r²SCAN run on tetragonal Fe3B [I-4], transition: Curie finished: energy of disordered spins above the order = 240 meV per spin, share of their size that disordered spins keep = 92 %, change of pressure as the spins disorder = -1.3 GPa